First-principles data

Crystal & Symmetry & Method & Intensity reflection coefficient at 450 nm [%] & Intensity reflection coefficient at 550 nm [%] & Intensity reflection coefficient at 633 nm [%] & Intensity reflection coefficient at 650 nm [%] \\
\hline
Au5Zn2 & C2/c & DFT-r2SCAN & 58 & 81 & 86 & 86 \\